Computed values

When Ti₄O₇ (space group P1, #1) is calculated with r²SCAN+U, the second-order elastic constant C24 is -7.4 GPa, the second-order elastic constant C25 is -9.6 GPa, the second-order elastic constant C26 is -2.6 GPa, the second-order elastic constant C34 is 15.5 GPa, the second-order elastic constant C35 is 2.3 GPa and the second-order elastic constant C36 is 10.7 GPa.
We ran r2SCAN meta-GGA on Ba₅(BO₃)₃F (space group Pnma, #62) (absolute temperature 300 K) and found that its Λ_median of heat-carrying phonons is 11 nm, its median group velocity of heat-carrying phonons is 1.9 km s⁻¹ and its median τ of heat-carrying phonons is 6.4 ps.
We ran r2SCAN meta-GGA on SrCaRu2O8 (space group P-3m1) and found that its Pugh's ductility index (B/G) is 4.84, its longitudinal acoustic velocity is 4.43 km s⁻¹, its shear sound velocity is 1.78 km s⁻¹, its Debye-averaged speed of sound is 2.02 km s⁻¹, its Debye temperature is 231 K and its κ_ph,min is 0.66 W/(m K).
We ran HSE06 hybrid DFT on K₂CuVCl₆ (space group C2, #5) and found that its theoretical band gap is 2.0 eV.
We ran r²SCAN with HSE06 band edges on Zr_Dy in tetragonal DyNbO₄ (remark: further charges may be stable) and found that its no-phonon line energy for hole trapping by the defect in charge state 0 is 4.37 eV, its Franck-Condon shift d_FC for capture of a hole by a center of charge 0 is 0.90 eV, its average phonon energy for hole capture in charge state 0 is 76 meV, its lower-bound estimate of the Huang–Rhys parameter S for hole trapping in charge state 0 is 11.9, its classical barrier for nonradiative hole capture in charge state 0 is 3.34 eV and its E_em (radiative h⁺ capture, initial charge 0) is 3.47 eV.
When Mo₂PtNi (space group Pmmm, #47) is calculated with TM, the enthalpy of formation is -0.1 eV per atom.
We ran r2SCAN meta-GGA on SrTi3Au5 (space group Imma) and found that its net magnetization is 0.0 μB/atom.
We ran DFT (PBEsol) on Mn_V in VRuGa (space group I4mm, #107) (1/9 substitution) and found that its substitution energy is 0.5 eV.
We ran r2SCAN meta-GGA on Nb₂V₂Mo₃ (space group C2/m, #12) and found that its EFG V_zz (Nb) is -2.91 ×10²¹ V/m², its (V_xx − V_yy)/V_zz at the Nb site is 0.34, its absolute value of eQV_zz/h at the niobium nucleus is 22.5 MHz, its highest ν_NQR(Nb) is 3.72 MHz, its EFG V_zz (V) is 0.73 ×10²¹ V/m² and its (V_xx − V_yy)/V_zz at the V site is 0.66.
We ran HSE06 hybrid DFT on Sr₄AlMoO₈ (space group Cmmm, #65) and found that its theoretical minimum direct energy gap is 1.44 eV.
When Ge_As in Ti₂Ir₂BiAs (space group Pm, #6) (1a (0.99, 0, 0.51), allowed μ_i giving the lowest defect ΔH_f) is calculated with r²SCAN with HSE06 band edges, the defect formation energy ΔH_D,q (q = 0, E_F = E_V) is 0.03 eV and the defect formation energy ΔH_D,q (q = -1, E_F = E_V) is 0.04 eV.
We ran SevenNet-l3i5 (machine-learned potential) on IrAl5 (space group I4/mcm) and found that its volume is 17 Å^3/atom.
When Hf₅TiC₅ (space group C2/m, #12) is calculated with r2SCAN meta-GGA, the partial DOS of Hf 5d states at E_F per eV and Hf atom is 0.42, the partial DOS of Ti 3d states at E_F per eV and Ti atom is 0.25 and the partial DOS of C 2p states at E_F per eV and C atom is 0.14.
When Ti₃Cu₄ (space group I4/mmm, #139) is calculated with LDA (VWN) (remark: doubtful: the smearing may have much effect on the result), the net magnetization is 0.0 μB/atom.
We ran r2SCAN meta-GGA on Cs₂SiF₆ (space group Fm3̄m, #225) and found that its G is 7 GPa and its E is 19 GPa.
When NaGaAs (space group C2/m, #12) (pressurized to 1.5 GPa) is calculated with HSE12, the theoretical band gap is 1.0 eV.
When C₁₇H₁₆N₂S (space group P1̄, #2) is calculated with HSE06 hybrid DFT, the theoretical minimum direct energy gap is 2.16 eV and the theoretical fundamental gap including spin–orbit effects is 2.16 eV.
We ran r2SCAN meta-GGA on BaLa2NbN4 (space group Cmcm) and found that its second-order elastic constant C11 is 176 GPa, its second-order elastic constant C12 is 62.2 GPa, its second-order elastic constant C13 is 72.3 GPa, its second-order elastic constant C22 is 162 GPa, its second-order elastic constant C23 is 72.4 GPa and its second-order elastic constant C33 is 182 GPa.
When Sr₃ReO₆ (space group P2₁/c, #14) is calculated with r2SCAN meta-GGA, the EFG V_zz (Re) is 19.3 ×10²¹ V/m², the (V_xx − V_yy)/V_zz at the Re site is 0.65, the absolute value of eQV_zz/h at the rhenium nucleus is 904 MHz and the highest ν_NQR(Re) is 254 MHz.
We ran r²SCAN+rVV10 on Y2MnRu2 (space group Immm) and found that its enthalpy of formation is -0.3 eV per atom.
We ran r2SCAN meta-GGA on La6Ru2Zn (space group C2/m) and found that its bare conduction-electron plasma energy E_p is 2.31 eV, its minimum unscreened plasma energy over polarizations is 1.83 eV, its lowest plasmon energy ħω_pl is 10.65 eV, its plasmonic quality factor −ε_1/ε_2 at 633 nm is 0.18, its solar absorptance α_s (opaque) is 38 % and its VLT (10 nm film) is 21 %.
We ran HSE06 + spin-orbit coupling on K2AuP (space group Cmcm) and found that its intrinsic a-axis conductivity normalised by the relaxation time τ at 900 K is 0.00076 ×10¹⁸ per Ω m s, its σ_bb/τ at zero doping and T = 900 K is 0.00081 ×10¹⁸ per Ω m s and its intrinsic σ/τ along c at 900 K is 0.0044 ×10¹⁸ per Ω m s.
We ran r2SCAN meta-GGA on Ti6RhAs2 (space group P-62m) (remark: metallic, and in good metals electrons carry most of the heat) and found that its Pugh's ductility index (B/G) is 1.91, its longitudinal acoustic velocity is 6.40 km s⁻¹, its shear sound velocity is 3.55 km s⁻¹, its Debye-averaged speed of sound is 3.96 km s⁻¹, its Debye temperature is 467 K and its κ_ph,min is 1.2 W/(m K).
When RbPbTlBr₆ (space group P312, #149) ((112̄0)-plane biaxial strain: +0.75%) is calculated with r2SCAN meta-GGA, the relative change in the (112̄0) interplanar spacing is -0.880 %.